* Ra3Pd2 (P63/mmc): r2SCAN unit cell volume (Z = 2) 438.8 Å³